{"formula": "rock-salt TiC", "sg": "Fm-3m", "xc": "r2SCAN", "300 K resistivity of 8-nm-wide square nanowires calculated with the r²SCAN functional [μΩ·cm]": 31.8}
{"formula": "Li2Zr2N3", "sg": "R-3m", "xc": "r2SCAN", "300 K resistivity of 8-nm-wide square nanowires calculated with the r²SCAN functional [μΩ·cm]": 125.7}
{"formula": "Ti3ON", "sg": "R3c", "xc": "r2SCAN", "300 K resistivity of 8-nm-wide square nanowires calculated with the r²SCAN functional [μΩ·cm]": 78.1}